First-principles data

Formula & Symmetry & Theory & Undoped Seebeck coefficient (300 K) [μV/K] & Undoped Seebeck coefficient (600 K) [μV/K] & Undoped Seebeck coefficient (900 K) [μV/K] \\
\hline
NbP & I41md & HSE06 + spin-orbit coupling & -19 & -10 & -9 \\